Simulation summary

| formula | space group | system | functional | remark | result |
|---|---|---|---|---|---|
| intermetallic FeGaAl | I4mm, no. 107 | under 6 GPa pressure | PBEsol+DMFT | - | electronic heat capacity coefficient γ 1.176 mJ/(mol K²) |
| ZnBe2Si3N6 | Cm | - | a learned potential, harmonic, at constant volume, without any electrons' part, on a structure that the potential relaxed and DFT didn't | - | harmonic heat capacity at 298 K by a learned potential 164 J/(mol K) |
| intermetallic MgZrPt2Bi2 | I-42d, no. 122 | - | r²SCAN | - | vibrational entropy (50 K) 32.4 J/(mol K); vibrational entropy (100 K) 92.4 J/(mol K); vibrational entropy (200 K) 180.0 J/(mol K); vibrational entropy (298 K) 236.4 J/(mol K); vibrational entropy (600 K) 339.0 J/(mol K); vibrational entropy (1000 K) 414.6 J/(mol K) |
| intermetallic Y3AgZn3 | C2/m, no. 12 | - | r²SCAN | - | energy above hull 68 meV/atom; cohesive energy 3.14 eV/atom; states at Fermi level 0.81 per eV per atom; unenhanced Sommerfeld coefficient 13.37 mJ/(mol K²); density 6.00 g/cm³ |
| calcium yttrium copper telluride (CaYCuTe3) | P21/m, no. 11 | - | r2SCAN+rVV10 | - | isochoric heat capacity (50 K) 69.6 J/(mol K); isochoric heat capacity (100 K) 117.6 J/(mol K); isochoric heat capacity (200 K) 140.4 J/(mol K); isochoric heat capacity (298 K) 145.2 J/(mol K); isochoric heat capacity (600 K) 148.8 J/(mol K); isochoric heat capacity (1000 K) 149.4 J/(mol K) |
| Sc2YN3 | Immm | - | PET-OMAD-S (machine-learned potential) | - | lowest optical phonon at the zone centre (negative if imaginary) 187.4 cm⁻¹; mean linear thermal expansion coefficient at 300 K 9.261 10⁻⁶/K; mean Grüneisen parameter at 300 K 1.942; heat capacity at constant pressure at 300 K 120.12 J/(mol K); entropy at 298.15 K 107.58 J/(mol K) |
| ordered In0.5Ga1.5O3 | C2/c, no. 15 | - | PET-MAD, harmonic, at constant volume, on a structure that the potential relaxed and DFT didn't | - | harmonic heat capacity at 298 K by a learned potential 93.5 J/(mol K) |
| lanthanum palladium sulfide (La2Pd2S5) | P42/m, no. 84 | - | PET-MAD, harmonic, on a structure that the potential relaxed and DFT didn't | - | ratio of the lowest phonon gap's upper edge to its lower (1 if there is no gap) by a learned potential 1.04; zero-point energy by a learned potential 35.4 meV per atom; vibrational entropy at 298 K by a learned potential 288.0 J/(mol K) |
| amorphous C35H34Si31 at 1.958 g/cm³ | - | - | r2SCAN+rVV10 | a learned potential made the glass | vibrational entropy at 300 K 1.050 k_B per atom; zero-point energy 159 meV/atom |
| palladium silver antimonide (Pd14AgSb) | P4/mmm, no. 123 | - | r²SCAN | - | energy above hull 4 meV/atom; cohesive energy 4.05 eV/atom; states at Fermi level 1.17 per eV per atom; unenhanced Sommerfeld coefficient 44.3 mJ/(mol K²); density 11.65 g/cm³; formation energy with spin-orbit coupling -0.125 eV/atom |
| BiO6ScTe | P-31c, no. 163 | - | r²SCAN | - | isochoric heat capacity (50 K) 32.4 J/(mol K); isochoric heat capacity (100 K) 72.0 J/(mol K); isochoric heat capacity (200 K) 135.0 J/(mol K); isochoric heat capacity (298 K) 171.0 J/(mol K); isochoric heat capacity (600 K) 207.9 J/(mol K); isochoric heat capacity (1000 K) 218.7 J/(mol K) |
| intermetallic NbMnCoRu | F-43m, no. 216 | - | r²SCAN | - | energy above hull 28 meV/atom; cohesive energy 5.41 eV/atom; states at Fermi level 0.26 per eV per atom; unenhanced Sommerfeld coefficient 2.48 mJ/(mol K²); density 9.04 g/cm³ |